First-principles data

AgCuTlInTe₄ (space group I4̄)
functional: DFT-HSE06
unit-cell volume: 523.5 Å³
number of formula units Z: 2
volume per atom: 32.72 Å³

K₂VNbO₆ (space group P4/mmm)
functional: DFT-PBEsol
unit-cell volume (10 atoms): 118.2 Å³
volume per atom: 11.82 Å³

Tm(OH)₃ (space group P1)
functional: optB86b-vdW
unit-cell volume: 131.7 Å³
number of atoms in the cell: 14

CuMn₅Se₈ (space group F4̄3m)
functional: DFT-r2SCAN
unit-cell volume: 1198 Å³
number of formula units Z: 4
volume per atom: 21.40 Å³

NpCuPO (space group P4/nmm)
functional: DFT-PBEsol
unit-cell volume: 111.4 Å³
number of formula units Z: 2
volume per atom: 13.92 Å³

Zr₃Te₂S₄ (space group P3m1)
functional: HSE06+D3
unit-cell volume (Z = 1): 212.0 Å³

Hf₄N (space group Cmce)
functional: DFT-r2SCAN
unit-cell volume: 368.0 Å³
number of atoms in the cell: 20

CoRh4 (space group I4/m)
functional: PET-OMat-S (machine-learned potential)
unit-cell volume: 135.2 Å³
number of atoms in the cell: 10
volume per atom: 13.52 Å³

AuLi₂AsTe₄ (space group P4̄2m)
functional: DFT-PBEsol
unit-cell volume: 237.2 Å³
number of atoms in the cell: 8

Au₄Sn₃Bi (space group Cmmm)
functional: DFT-r2SCAN
unit-cell volume (Z = 2): 378.2 Å³
volume per atom: 23.64 Å³

Ag₂MgGeTe₄ (space group Ama2)
functional: DFT-PBEsol
unit-cell volume: 994.4 Å³
number of formula units Z: 4

InGaTe2 (space group I222)
functional: DFT-PBE
unit-cell volume: 494.7 Å³
number of atoms in the cell: 16

MnCo₂Pt (space group P4/mmm)
functional: DFT-PBEsol
unit-cell volume: 46.49 Å³
number of atoms in the cell: 4

half-Heusler HfNiSn
functional: HSEsol
unit-cell volume: 218.2 Å³
number of atoms in the cell: 12

ZrAgSn (space group I4mm)
functional: DFT-PBEsol
unit-cell volume (Z = 2): 122.1 Å³

K₃LaBr₆ (space group C2/m)
functional: rev-vdW-DF2
unit-cell volume: 791.7 Å³
number of atoms in the cell: 20

Cd₃SnTe₄ (space group P4/mmm)
functional: DFT-PBE
unit-cell volume: 236.9 Å³
number of formula units Z: 1

Pd6In3Mg2Ga (space group Cmmm)
functional: r2SCAN+SOC
unit-cell volume: 392.2 Å³
number of atoms in the cell: 24
volume per atom: 16.34 Å³

chalcopyrite CdSiAs₂ (space group I4̄2d)
functional: DFT-PBEsol
unit-cell volume: 380.2 Å³
number of formula units Z: 4

HfTaB₄ (space group Pmmm)
functional: PET-OMAD-S (machine-learned potential)
unit-cell volume (6 atoms): 55.98 Å³

Hf₄Zn (space group Fmmm)
functional: DFT-PBEsol
unit-cell volume: 398.4 Å³
number of formula units Z: 4

SrCa₂Mn₆N₆ (space group R3̄)
functional: r2SCAN+rVV10
unit-cell volume (hexagonal axes): 581.0 Å³
number of formula units Z: 3
volume per atom: 12.91 Å³

Ba₃CrTe₅ (space group P6₃/mcm)
functional: r2SCAN+rVV10
unit-cell volume: 601.7 Å³
number of atoms in the cell: 18

Ag₂ZnSnS₄ (space group P4̄2c)
functional: PET-OMat-S (machine-learned potential)
unit-cell volume: 377.3 Å³
number of formula units Z: 2

HfNbGe₂ (space group R3̄m)
functional: optB88-vdW
unit-cell volume (hexagonal axes, Z = 3): 230.9 Å³
volume per atom: 19.24 Å³

Cs₂RhF₅ (space group P4/mmm)
functional: HSEsol
unit-cell volume: 170.1 Å³
number of formula units Z: 1

Ba4SnTe5 (space group I4)
functional: DFT-HSE06
unit-cell volume (Z = 2): 838.8 Å³
volume per atom: 41.94 Å³

MgCd₅Te₆ (space group C222)
functional: DFT-PBEsol
unit-cell volume (Z = 2): 816.5 Å³
volume per atom: 34.02 Å³

FeCl₂ (space group Pnnm)
functional: r2SCAN+U
unit-cell volume (6 atoms): 127.4 Å³

Nb2Co4Si3 (space group P-3m1)
functional: DFT-PBEsol
unit-cell volume (9 atoms): 112.5 Å³

NaMg₂AlSeS₃ (space group Cm)
functional: DFT-HSE06
unit-cell volume: 376.8 Å³
number of formula units Z: 2

cryolite-type Na₃YCl₆
functional: PET-OMat-S (machine-learned potential)
unit-cell volume (Z = 2): 523.2 Å³